According to hybrid DFT (HSE06), the (N$_\text{O}$–Cl$_\text{O}$) defect complex in wurtzite ZnO (P6$_{3}$mc, no. 186) (remark: shallow levels aren't counted) has a highest charge state in which the defect is stable of 1 e and a minimum stable charge of 0 e.

At the hybrid DFT (HSE06) level, the (Ge$_\text{Y}$–Ca$_\text{Y}$) defect complex in cubic Y$_{2}$O$_{3}$ (remark: shallow levels aren't counted) shows a highest charge state in which the defect is stable of 2 e.

At the hybrid DFT (HSE06) level, the (V$_\text{O}$–Zr$_\text{Sc}$) defect complex in cubic Sc$_{2}$O$_{3}$ (remark: shallow levels aren't counted) shows a highest charge state in which the defect is stable of 3 e and a minimum stable charge of -2 e.

According to hybrid DFT (HSE06), Al on Ge's site next to Al on Ge's site in rutile GeO2 (P42/mnm) (remark: shallow levels aren't counted) has a highest charge state in which the defect is stable of 0 e and a minimum stable charge of -2 e.